Q: What does DFT-r2SCAN give for GaNi4Sc in F-43m, #216?
A: The bulk modulus B_0 is 171 GPa.

Q: What does DFT-r2SCAN give for BaRh3Si2 in Imma?
A: The bulk modulus B_0 is 147 GPa.

Task: estimate the DFT-PBEsol result for In2Ga3P2Bi3 in R3m, #160.
Answer: bulk modulus B_0 48 GPa

Task: estimate the DFT-r2SCAN result for Sr3GeO5 in I4/mcm, #140.
Answer: bulk modulus B_0 88 GPa

Task: estimate the DFT-r2SCAN result for Al2P2O8 in P-1, #2.
Answer: bulk modulus B_0 25 GPa
Measurements on Al2P2O8 (berlinite, P3121) find a bulk modulus of 29.3 GPa (single crystal, 298 K, adiabatic).

Task: estimate the r2SCAN+rVV10 result for BeBa2S2F2 in Ibam, #72.
Answer: bulk modulus B_0 48 GPa

Q: What does PET-OMAD-S (machine-learned potential) give for Li4CaN2 in I41/amd?
A: The bulk modulus B_0 is 60 GPa.

Task: estimate the r2SCAN+rVV10 result for Ni2La2Te in P-6m2, #187.
Answer: bulk modulus B_0 74 GPa

Q: What does DFT-r2SCAN give for La2IrPd3Si4 in P-4m2?
A: The bulk modulus B_0 is 134 GPa.

Q: What does r2SCAN+rVV10 give for Mg2BaP2 in P-3m1, #164?
A: The bulk modulus B_0 is 56 GPa.

Q: What does rVV10 give for C4Cl3CoO4Ge in R3?
A: The bulk modulus B_0 is 11 GPa.

Q: What does r2SCAN+U give for PtCu2O3 in Cccm, #66?
A: The bulk modulus B_0 is 174 GPa.

Task: estimate the DFT-r2SCAN result for TiLa3N4F in I4/mcm, #140.
Answer: bulk modulus B_0 136 GPa

Q: What does PET-OMAD-S (machine-learned potential) give for Sn4CuPd in P4/mmm, #123?
A: The bulk modulus B_0 is 79 GPa.

Q: What does DFT-r2SCAN give for SnTi2CaO6 in Amm2, #38?
A: The bulk modulus B_0 is 95 GPa.

Q: What does r2SCAN+rVV10 give for Sn3Li2S4 in R-3m, #166?
A: The bulk modulus B_0 is 53 GPa.

Q: What does DFT-r2SCAN give for CoCu2Ba2O2S2 in I4/mmm, #139?
A: The bulk modulus B_0 is 85 GPa.

Task: estimate the DFT-r2SCAN result for RuCoFeGe in F-43m, #216.
Answer: bulk modulus B_0 224 GPa

Q: What does DFT-r2SCAN give for Ti3ON3 in I-43m, #217?
A: The bulk modulus B_0 is 176 GPa.

Task: estimate the DFT-r2SCAN result for Fe3TmSi2 in P6/mmm, #191.
Answer: bulk modulus B_0 145 GPa

Q: What does DFT-r2SCAN give for SnMn6CrN2 in P4/mmm, #123?
A: The bulk modulus B_0 is 105 GPa.

Q: What does DFT-r2SCAN give for Al8Cu in I4/mmm, #139?
A: The bulk modulus B_0 is 100 GPa.

Task: estimate the DFT-r2SCAN result for Mn4SrSb12 in Im-3, #204.
Answer: bulk modulus B_0 43 GPa

Q: What does PET-OMAD-S (machine-learned potential) give for SnRhV in F-43m, #216?
A: The bulk modulus B_0 is 155 GPa.

Q: What does DFT-r2SCAN give for AgCuBa in P-6m2, #187?
A: The bulk modulus B_0 is 40 GPa.

Q: What does DFT-r2SCAN give for Zn4Al2O7 in P63/mmc?
A: The bulk modulus B_0 is 179 GPa.

Q: What does DFT-HSE06 give for InPt4Ba in F-43m, #216?
A: The bulk modulus B_0 is 136 GPa.

Task: estimate the PET-OMAD-S (machine-learned potential) result for AlInScLi in Pmmm, #47 (remark: doubtful: it relaxed to a cell whose proportions differ from the given one's by over 8%).
Answer: bulk modulus B_0 56 GPa

Task: estimate the DFT-r2SCAN result for TaS in P-6m2.
Answer: bulk modulus B_0 209 GPa

Q: What does DFT-r2SCAN give for Tl2LaAcTe2Se2 in P2/m, #10?
A: The bulk modulus B_0 is 31 GPa.

Task: estimate the DFT-PBEsol result for Ru2TiSc in Fm-3m, #225.
Answer: bulk modulus B_0 196 GPa

Q: What does DFT-r2SCAN give for InMgSc in P6_3/mmc, #194?
A: The bulk modulus B_0 is 62 GPa.